Computed values

When VCo in No. 221 (+3% strain applied along the [111] axis) is calculated with DFT-r2SCAN, the uniaxial stress, positive in tension is 8.306 GPa.

We ran PBEsol+D3(BJ) on Al<sub>2</sub>BP<sub>2</sub>As in No. 119 (uniaxial strain ∥ [100]: +2%, transverse dimensions constant) and found that its uniaxial stress, positive in tension is 3.424 GPa.

We ran DFT-r2SCAN on MnIr<sub>2</sub> in No. 65 (+1.2% strain applied along the [010] axis) (remark: doubtful: two programs disagree under PBEsol) and found that its uniaxial stress, positive in tension is 3.549 GPa.